First-principles data

I6MnRb2 [Fm-3m] was studied in r²SCAN+U+rVV10, where its bare plasma frequency ωpl equals 1.62 eV, its root-mean-square Fermi velocity equals 2.63 ×10⁵ m/s, its ρ0 × λ equals 54.2 ×10⁻¹⁶ Ω m² and its degree of spin polarization of the current equals 84 %.
Within r²SCAN, Ba3LaNb2O9 [P-3m1] is found to have a bare plasma frequency ωpl of 2.34 eV, a root-mean-square Fermi velocity of 3.48 ×10⁵ m/s, a ρ0 × λ of 32.1 ×10⁻¹⁶ Ω m², a smallest intraband plasma frequency of 2.13 eV, a Drude plasma energy (maximum over directions) of 2.44 eV and a figure of merit ρλ along the optimal transport axis of 30.3 ×10⁻¹⁶ Ω m².